Simulation summary

We ran r²SCAN+U on KSr2Ni2O6 (space group P1) and found that its unit cell volume is 284.2 Å³ and its number of atoms in the cell is 22.
We ran r²SCAN on Ta3Be2 (space group P4/mbm) and found that its unit cell volume is 140.7 Å³ and its number of formula units Z is 2.
When SiGe (space group Imm2) is calculated with Tersoff (force field), the unit cell volume is 181.3 Å³ and the number of formula units Z is 4.
When K5Ni2O6 (space group C2/m) is calculated with r²SCAN, the unit cell volume is 496.9 Å³ and the number of atoms in the cell is 26.
We ran r²SCAN on cobalt(II) telluride (space group P63/mmc) and found that its unit cell volume is 68.95 Å³, its number of formula units Z is 2 and its volume per atom is 17.24 Å³.
When Ni2Al5 (space group I4/mmm) is calculated with PBEsol, the unit cell volume (14 atoms) is 191.6 Å³.
When Zr6FeBi2 (space group P-62m) is calculated with r²SCAN, the unit cell volume is 200.9 Å³, the number of formula units Z is 1 and the volume per atom is 22.32 Å³.
We ran PBE on ZrReSi (space group P-62m) and found that its unit cell volume is 145.6 Å³, its number of atoms in the cell is 9 and its volume per atom is 16.18 Å³.
When ZrVCo4Ga2 (space group P4/mmm) is calculated with r²SCAN, the unit cell volume is 102.8 Å³ and the number of atoms in the cell is 8.
When strontium disilicide (space group Pnma) is calculated with r²SCAN, the unit cell volume is 621.5 Å³, the number of atoms in the cell is 24 and the volume per atom is 25.90 Å³.
We ran r²SCAN on Cu4TiTe4 (space group I-42m) and found that its unit cell volume (18 atoms) is 427.7 Å³.
We ran r²SCAN+U+rVV10 on SrFe2I8 (space group C2/m) and found that its unit cell volume (Z = 2) is 940.5 Å³ and its volume per atom is 42.75 Å³.
We ran r²SCAN on MgAu2Al (space group P4/mmm) and found that its unit cell volume is 66.52 Å³, its number of formula units Z is 1 and its volume per atom is 16.63 Å³.
When zinc-blende ZnSe (space group F-43m) is calculated with PBE, the unit cell volume is 190.4 Å³ and the number of atoms in the cell is 8.
When tetragonal barium tungstate is calculated with PBEsol, the unit cell volume is 394.8 Å³ and the number of formula units Z is 4.
We ran r²SCAN on Li2Ba2MnO4F3 (space group P-421m) and found that its unit cell volume is 360.7 Å³ and its number of atoms in the cell is 24.
When h-scandium nitride is calculated with PET-OMAD-S (machine-learned potential), the unit cell volume (Z = 2) is 52.55 Å³.
We ran TPSS on PbCdS2 (space group R-3m) and found that its unit cell volume (hexagonal axes, 12 atoms) is 281.4 Å³.
We ran HSE06 on Pb6CdSnSe8 (space group P2/m) and found that its unit cell volume (16 atoms) is 452.5 Å³.
When Cd3ZnSe4 (space group I-42m) is calculated with Stillinger-Weber (force field), the unit cell volume is 422.2 Å³, the number of formula units Z is 2 and the volume per atom is 26.39 Å³.
We ran r²SCAN on Ra2ZrTaO6 (space group R-3m) and found that its unit cell volume (hexagonal axes, Z = 6) is 882.6 Å³.
We ran PBEsol on InBiGaAlSb4 (space group I-4) and found that its unit cell volume is 536.7 Å³ and its number of atoms in the cell is 16.
When B2AsP (space group Pca21) is calculated with r²SCAN+rVV10, the unit cell volume (32 atoms) is 401.9 Å³.
When RuWO4 (space group P2/c) is calculated with r²SCAN+rVV10, the unit cell volume (Z = 2) is 128.9 Å³ and the volume per atom is 10.74 Å³.